| Formula | Symmetry | Functional | Splitting between majority- and minority-spin CBMs (HSE06-based G0W0, SOC included) [eV] | Fundamental gap from one-shot GW on top of HSE06 including spin–orbit effects [eV] | Onset of unoccupied d states measured from EC (G0W0+SOC, HSE06 starting point) [eV] |
|---|---|---|---|---|---|
| rhombohedral CrFe3Zn2O8 | R-3m | spin-polarised G₀W₀@HSE06 (with r2SCAN+U's spin-orbit coupling added) | 1.43 | 3.60 | 0.00 |